Computed values

According to LDA, MgCdSe2 (P-4m2) has a unit cell volume of 104.9 Å³, a number of atoms in the cell of 4 and a volume per atom of 26.23 Å³.
According to PBE, Hg3Ca2Si (R-3m) has a cell volume (hexagonal axes) of 439.6 Å³ and a number of formula units Z of 3.
At the r²SCAN+rVV10 level, Ba3Tl4O5 (R-3m) shows a volume of the unit cell (hexagonal axes) of 783.4 Å³, a number of formula units Z of 3 and a volume per atom of 21.76 Å³.
At the r²SCAN level, AgCs3Si5 (Imm2) shows a cell volume V (18 atoms) of 643.3 Å³.
According to r²SCAN, Na5Li2Te2 (P4/nmm) has a unit cell volume (Z = 2) of 538.9 Å³.
According to SevenNet-l3i5 (machine-learned potential), LaYMn2O6 (P-3m1) has a unit-cell volume of 137.9 Å³ and a number of formula units Z of 1.
At the HSE06 level, ordered CdS0.2Te0.8 (I-4) shows a cell volume of 662.1 Å³ and a number of atoms in the cell of 20.
At the r²SCAN level, Cd4HgSe5 (Imm2) shows a unit cell volume (20 atoms) of 579.7 Å³.
According to optPBE-vdW, SnLuSbTe4 (R3m) has a volume of the unit cell (hexagonal axes, Z = 3) of 712.2 Å³.
According to r²SCANh, PbLaO2Cl (I4mm) has a conventional cell volume (Z = 2) of 209.8 Å³.
At the mBEEF level, Y2N (R-3m) shows a cell volume V (hexagonal axes) of 189.7 Å³, a number of atoms in the cell of 9 and a volume per atom of 21.08 Å³.
At the r²SCAN level, Ga7Cu2Y3 (Cmmm) shows a unit cell volume of 445.4 Å³, a number of atoms in the cell of 24 and a volume per atom of 18.56 Å³.
According to HSE06, Hg2Cd2MgTe5 (R3m) has a unit-cell volume (hexagonal axes) of 1050 Å³ and a number of formula units Z of 3.
At the LDA level, GaAlInN3 (Cm) shows a cell volume of 290.5 Å³ and a number of atoms in the cell of 24.
At the r²SCAN level, PdHf2H2 (I4/mmm) shows a volume of the conventional unit cell (10 atoms) of 124.7 Å³.
At the PBEsol level, TeSnO4 (Cmmm) shows a cell volume of 160.9 Å³ and a number of atoms in the cell of 12.
At the SCAN+rVV10 level, ordered Ag2Te0.5Se0.5 (P2_1) shows a unit cell volume of 250.9 Å³ and a number of atoms in the cell of 12.
At the PBEsol level, LiTaS2 (P6_3/mmc) shows a unit-cell volume of 146.1 Å³ and a number of atoms in the cell of 8.
According to PET-MAD-S 1.6 (machine-learned potential), Cs2SnGeI6 (P4/mmm) has a cell volume (10 atoms) of 451.1 Å³.
According to r²SCAN, Al2Pd2La (P4/nmm) has a unit cell volume (Z = 2) of 197.3 Å³ and a volume per atom of 19.73 Å³.
At the LDA level, ZnNi4La (Cmmm) shows a cell volume V (12 atoms) of 164.9 Å³.
According to PBE, hexagonal close-packed nickel has a volume of the conventional unit cell of 21.83 Å³ and a number of atoms in the cell of 2.
At the r²SCAN level, strontium diazide (Fddd) shows a cell volume V of 835.0 Å³, a number of formula units Z of 8 and a volume per atom of 14.91 Å³.
According to r²SCAN, ordered Ba1.5Ca0.5Sn (Ibam) has a unit cell volume (24 atoms) of 1031 Å³.